1. hexagonal BaPtTe in P-6m2, #187: r²SCAN cell volume V (Z = 1) 87.61 Å³
2. monoclinic NbSe2Cl2 in C2/m, #12: r2SCAN+D3(BJ) cell volume V (Z = 4) 467.1 Å³, volume per atom 23.35 Å³
3. Sr4CaSi2 in C2/c: r²SCAN cell volume V (28 atoms) 1005 Å³
4. monoclinic AlSCl in P21/m, #11: HSE06+D3 cell volume V 154.6 Å³, number of atoms in the cell 6